Computed values

| Formula | Space group | System | Method | Average isomer shift relative to CaSnO3 or SnO2 [mm/s] |
|---|---|---|---|---|
| Sn2Cu4MgSc | P4/mmm, #123 | Mössbauer hyperfine parameters of 119Sn | r²SCAN | 1.45 |
| La2MgAg3Sn4 | P-4m2 | 119Sn Mössbauer spectrum | r²SCAN | 1.92 |